GFN1-xTB (tight binding) run on Co4GeSi3 (No. 146) finished: unit-cell volume (hexagonal axes) = 278.5 Å³, number of formula units Z = 3
r²SCAN+rVV10 run on chromium hafnium titanium oxide CrHfTiO7 (No. 13) finished: unit-cell volume (Z = 2) = 259.0 Å³, volume per atom = 12.95 Å³
GGA-PBEsol run on ZrNb2MoB4 (R-3m) finished: unit-cell volume (hexagonal axes, 24 atoms) = 291.9 Å³
PET-OMat-S (machine-learned potential) run on Ta2MoFe (Fm-3m) finished: unit-cell volume (16 atoms) = 248.9 Å³
PET-MAD-S 1.6 (machine-learned potential) run on Y-Sc-Al compound Y5ScAl4 (No. 123) finished: unit-cell volume (10 atoms) = 247.1 Å³
r²SCAN+rVV10 run on tungsten vanadium tin sulfide W2VSnS8 (No. 156) finished: unit-cell volume = 232.0 Å³, number of formula units Z = 1
r²SCAN+rVV10 run on MoSeS (No. 160) finished: unit-cell volume (hexagonal axes) = 699.5 Å³, number of atoms in the cell = 36, volume per atom = 19.43 Å³
GGA-PBE run on B4AlSbAs4 (No. 8) finished: unit-cell volume = 331.4 Å³, number of atoms in the cell = 20